Calculated properties

formula, space group, functional, V_zz(Zn) [×10²¹ V/m²], EFG asymmetry parameter η at the Zn site, Zn quadrupolar coupling magnitude [MHz], highest Zn NQR frequency [MHz]
La6ZnGe2S14, P3, r2SCAN, 0.56, 0.00, 1.65, 0.496